Formula & Symmetry & Theory & Result \\
\hline
Rb2O2 & Immm & DFT (r2SCAN) & unit cell volume 176.8 Å³; number of formula units Z 2 \\
IrInF6 & R-3 & PET-MAD-S 1.6 (machine-learned potential) & volume of the unit cell (hexagonal axes) 314.8 Å³; number of formula units Z 3 \\
BiNdO2Br2 & P4/nmm & DFT (r2SCAN) & cell volume V 264.5 Å³; number of formula units Z 2 \\
NO3Cl & P2_12_12_1 & HSE06+D3 & unit cell volume (20 atoms) 331.8 Å³ \\
ZrO2 & P6_3/mmc & DFT-PBE & cell volume 64.44 Å³; number of atoms in the cell 6; volume per atom 10.74 Å³ \\
Pd2WTi3 & Cmmm & hybrid DFT (HSE06) & unit-cell volume 186.7 Å³; number of formula units Z 2; volume per atom 15.56 Å³ \\
Sc3In2P5 & C2/m & DFT-PBEsol & volume of the unit cell (20 atoms) 384.6 Å³ \\
LaRh2Si2 & I4/mmm & DFT (r2SCAN) & unit cell volume (Z = 2) 176.1 Å³ \\
MnCoK2F6 & P4/mmm & r²SCAN+U & unit cell volume (Z = 1) 140.6 Å³; volume per atom 14.06 Å³ \\
NaBiTiReO6 & R3 & hybrid DFT (HSE06) & cell volume (hexagonal axes, Z = 3) 359.7 Å³ \\
AlCu4Zr5 & P4/mmm & DFT (r2SCAN) & volume of the conventional unit cell 177.1 Å³; number of atoms in the cell 10 \\
NbTaTiC3 & P3m1 & MACE-MPA-0 (machine-learned potential) & cell volume 65.52 Å³; number of formula units Z 1 \\